{"formula": "Mn2SnSe4", "sg": "No. 121", "xc": "MVS", "largest single-site spin moment (m_max) [Bohr magnetons]": 4.253}
{"formula": "(11-20) ScVO3 surface", "sg": "No. 148", "case": "10.3 Å slab", "xc": "HSE", "largest single-site spin moment (m_max) [Bohr magnetons]": 1.951}